Calculated properties

Li₂SrTa₂O₇ (I4/mmm)
functional: the study of doping limits (r2SCAN, against HSE06's band edges)
p-type Fermi-level pinning energy above the valence-band maximum: 1.72 eV

CuMg₂AlTe₄ (I4̄)
functional: the study of doping limits (r2SCAN, against HSE06's band edges)
p-type Fermi-level pinning energy above the valence-band maximum: 0.48 eV
n-type doping limit below the CBM: 1.14 eV
lesser of the p-type doping limit above E_V and the n-type doping limit below E_C: 0.48 eV